DFT results

Q: What does DFT (r2SCAN) give for BiO4Ru [Cmcm]?
A: The absolute local spin moment on Ru including SOC is 1.11 Bohr magnetons.

Task: estimate the hybrid DFT (HSE06) result for Be5N6Si2 [Cm].
Answer: theoretical direct band gap 6.04 eV, density ρ 3.07 g/cc and energy relative to the most stable decomposition products 42 meV/atom

Task: estimate the AFQMC on cohesion (with the RPA's size correction) result for O4SnZr [Cmmm].
Answer: auxiliary-field QMC cohesive energy E_coh 6.26 eV per atom and correlation share of E_coh 37 %

Q: What does DFT (r2SCAN) give for Au3Ca3Cu [C2/m]?
A: The electric field gradient Vzz at Cu is 2.78 ×10²¹ V/m², the EFG asymmetry parameter η at the Cu site is 0.10, the Cu quadrupolar coupling constant CQ (absolute value) is 14.8 MHz and the highest ν_NQR(Cu) is 7.40 MHz.

Task: estimate the DFT (r2SCAN) result for PdRh2Sn2 [P4/mbm].
Answer: Rh 4d PDOS at EF (states/eV/Rh atom) 0.46, Pd 4d PDOS at EF (states/eV/Pd atom) 0.26, Sn 5s PDOS at EF (states/eV/Sn atom) 0.031 and Sn 5p PDOS at EF (states/eV/Sn atom) 0.27

Q: What does DFT (r2SCAN) give for GaSi64 [P-43m]?
A: The electric field gradient Vzz at Ga is 0.00 ×10²¹ V/m².

Q: What does hybrid DFT (HSE06) give for WC-type VN [P-6m2]?
A: The theoretical Eg is 0.00 eV.
In experiments on VN (NaCl type, Fm-3m), the band gap is 0 eV (a metal, no gap).

Q: What does PET-OMAD-S (machine-learned potential) give for NbV4Zr [Cm]?
A: The volume per atom is 15.3 Å^3/atom.

Task: estimate the DFT (r2SCAN) result for AuCuS2Se2 [P21/m].
Answer: C44 30.2 GPa, C55 24.0 GPa, C66 26.2 GPa, C15 0.2 GPa, C25 0.9 GPa and C35 14.5 GPa

Task: estimate the DFT (r2SCAN) result for Rh5B4 [P63/mmc].
Answer: B0 269 GPa

Q: What does r2SCAN+rVV10 give for AuTe5Y6 [C2/m]?
A: The average QTAIM atomic volume of Y is 16.9 Å3, the average QTAIM atomic volume of Au is 40.0 Å3 and the average QTAIM atomic volume of Te is 41.0 Å3.

Q: What does DFT (r2SCAN) give for GeLu2O5 [C2/c]?
A: The hole effective mass along [001] is 1.4 m_0.